Calculated properties

We ran r²SCAN on Sr2Zn2Sb2O (P63/mmc) and found that its vibrational Helmholtz energy A_vib at 50 K is 27 meV/atom, its vibrational Helmholtz energy A_vib at 100 K is 22 meV/atom, its vibrational Helmholtz energy A_vib at 200 K is 0.0 meV/atom, its vibrational Helmholtz energy A_vib at 298 K is -34 meV/atom, its vibrational Helmholtz energy A_vib at 600 K is -180 meV/atom and its vibrational Helmholtz energy A_vib at 1000 K is -433 meV/atom.
We ran r²SCAN+U+rVV10 on FeTa2F12 (P-1) and found that its vibrational Helmholtz energy A_vib at 50 K is 54 meV/atom, its vibrational Helmholtz energy A_vib at 100 K is 51 meV/atom, its vibrational Helmholtz energy A_vib at 200 K is 37 meV/atom, its vibrational Helmholtz energy A_vib at 298 K is 14 meV/atom, its vibrational Helmholtz energy A_vib at 600 K is -95 meV/atom and its vibrational Helmholtz energy A_vib at 1000 K is -296 meV/atom.